First-principles data

[GW (G₀W₀@r²SCAN)] Ba2Ca2Bi2S (I4/mmm, #139): computed minimum vertical gap between the valence and conduction bands = 1.34 eV, quasiparticle residue at the top of the valence band = 0.76, quasi-particle pole strength at the conduction band bottom = 0.77, computed SOC-corrected band gap = 0.83 eV, computed direct gap Eg,dir with spin-orbit coupling included = 0.83 eV
[hybrid DFT (HSE06)] C40H28MnN2O6 (P-1, #2): computed band-gap energy = 2.05 eV
[DFT (r2SCAN)] ScSeS (C2/m, #12), at 600 K: cubic anharmonic force as a percentage of the harmonic force at classical thermal displacements = 27, percentage share of four-phonon interactions in the scattering of heat-conducting phonons = 17, percent of lattice heat conduction due to interband phonon tunneling = 6
[r²SCAN+rVV10] CuZn2SnSe4 (I-42m): visible light transmittance of a 10 nm film = 67 %, spectral extent of optical hyperbolicity = 0.28 eV, mean interband ε″ (800–2500 nm) = 2.1
[DFT (r2SCAN)] Hf3TaFe4 (P4/mmm, #123): net magnetization = 0.15 μ_B/atom
[DFT (r2SCAN)] brannerite-type ZnV2O6: average vibrational frequency of the zinc atoms = 143 cm^-1, average vibrational frequency of the vanadium atoms = 383 cm^-1, average vibrational frequency of the oxygen atoms = 445 cm^-1
[HSE06 + SOC] LaZnSbO (P4/nmm, #129), valence-band holes: thermopower at 300 K for a doping level of 1e+18 cm⁻³ = 395 uV/K, thermopower at 300 K for a doping level of 1e+19 cm⁻³ = 210 uV/K, thermopower at 300 K for a doping level of 1e+20 cm⁻³ = 89 uV/K, thermopower at 300 K for a doping level of 1e+21 cm⁻³ = 36 uV/K
[DFT-PBEsol] V2MoO6 (P42/mnm): mean density of states in a window of roughly ±0.4 eV centred on EF = 0.597 states/eV per atom
[GW (G₀W₀@HSE06)] In2GaAlP4 (Cm, #8), -2.4% biaxial strain in the (100) plane: computed minimum vertical band gap = 2.155 eV
[DFT (r2SCAN)] Sc4InSe6 (Cmcm, #63): average Sc Bader charge = 1.73 e, average In Bader charge = 0.70 e, average Se Bader charge = -1.27 e
[DFT (r2SCAN)] Rb2NaAuF6 (I4/m, #87): n(Rb 4p) per atom summed over filled states = 6.0, occupied Rb 4p band centre relative to the VBM = -8.03 eV, n(Au 5d) per atom summed over filled states = 8.6, occupied Au 5d band centre relative to the VBM = -3.56 eV, n(F 2p) per atom summed over filled states = 5.7, occupied F 2p band centre relative to the VBM = -2.66 eV
[DFT (r2SCAN)] CuMoO4-III (P-1, #2), at 300 K: phonon frequency below which 50% of the heat is carried = 66 cm^-1, phonon frequency below which 90% of the heat is carried = 256 cm^-1